Calculated properties

Q: What does r²SCAN+D4 give for AsF₆H (#2)?
A: The net moment is 0.00 μB per atom.